Simulation summary

At the r²SCAN+U level, FeAs<sub>2</sub>O<sub>6</sub> (C2/m, #12) (for T = 300 K) shows a lattice thermal conductivity (a) of 22 W/(m K), a lattice thermal conductivity (b) of 21 W/(m K) and a lattice thermal conductivity (c) of 9.3 W/(m K).
According to HSE06 + spin-orbit coupling, parkerite-type Pd<sub>3</sub>Bi<sub>2</sub>Se<sub>2</sub> has a undoped Seebeck coefficient (best conducting, 300 K) of -4 μV/K, a undoped Seebeck coefficient (best conducting, 600 K) of -8 μV/K, a undoped Seebeck coefficient (best conducting, 900 K) of -11 μV/K, a undoped Seebeck coefficient (second, 300 K) of -7 μV/K, a undoped Seebeck coefficient (second, 600 K) of -11 μV/K and a undoped Seebeck coefficient (second, 900 K) of -15 μV/K.
According to r²SCAN+rVV10, 47.1Ta<sub>2</sub>O<sub>5</sub>-27.9SiO<sub>2</sub>-25TeO<sub>2</sub> glass (mol%) (remark: a learned potential made the glass) has a density of 6.144 g/cm³, a Young's modulus of 71.071 GPa, a mean coordination of the cations of 4.962, a mean bond length of 1.896 Å and a formation energy of -2.702 eV/atom.
According to DFT (r2SCAN), W2Co9Ni (P4/mmm) has an elastic constant (C11) of 367 GPa, an elastic constant (C12) of 196 GPa, an elastic constant (C13) of 210 GPa, an elastic constant (C33) of 362 GPa, an elastic constant (C44) of 183 GPa and an elastic constant (C66) of 170 GPa.
At the DFT (PBEsol) level, UCo5Si3 (P4/mmm) (+1.5% biaxial strain in the (001) plane) shows a lattice constant a of 3.907 Å, a lattice constant c of 7.403 Å, a density of 9.065 g/cm³, a mean distance to the nearest neighbour of 2.379 Å, a shortest distance from Si to its first shell of neighbours of 2.275 Å and a longest distance from Si to its first shell of neighbours of 2.526 Å.
At the r²SCAN+rVV10 level, Sn<sub>4</sub>As<sub>3</sub> (R-3m, #166) shows a rms displacement along one axis at 0 K (Sn) of 0.042 Å and a rms displacement along one axis at 0 K (As) of 0.044 Å.
At the r²SCAN+rVV10 level, 2H-NbSe2 (P63/mmc) shows a permittivity at 633 nm (ε1) of 11 and a permittivity at 633 nm (ε2) of 5.8.
At the r²SCAN+rVV10 level, RbAl<sub>2</sub>Br<sub>8</sub> (C2/m, #12) shows an absorption of a small sphere in water (400 to 700 nm) of 0.91 μm²/μm³ and an absorption of a small sphere in water (700 to 1350 nm) of 17 μm²/μm³.
According to DFT (r2SCAN), V<sub>2</sub>O<sub>5</sub> (vanadia) (Fdd2, #43) has a gap slope with pressure of -151 meV/GPa, a calculated gap slope with log volume of 1.00 eV, a calculated least direct gap slope with log volume of 1.10 eV and a hydrostatic bulk modulus of 6.7 GPa. Measurements on V2O5 (Pmmn) find a bulk modulus of 50 GPa.
At the r²SCAN+rVV10 level, BaRhBiAs (P4/nmm) shows a unscreened plasma energy of free electrons of 5.12 eV, a least unscreened plasma energy over polarisations of 1.07 eV, a lowest plasmon of 11.23 eV, a plasmonic quality −ε1/ε2 at 633 nm of 0.33, a sunlight absorbed by an opaque piece of 43 % and a daylight through a 10 nm film of 49 %.
According to HSE06 + spin-orbit coupling, the Al<sub>0.625</sub>Ga<sub>0.375</sub>As<sub>0.8125</sub>P<sub>0.1875</sub>/Al<sub>0.0625</sub>Ga<sub>0.9375</sub>As heterojunction, strained to GaAs (110) has an electron barrier from the first layer into the second of -0.189 eV, a hole barrier from the first layer into the second of -0.389 eV, a calculated first layer's gap of 1.955 eV and a calculated second layer's gap of 1.377 eV.
According to r²SCAN+U, Zn4FeScO7 (P63/mmc) has a shear modulus of 55 GPa and a Young's modulus of 148 GPa.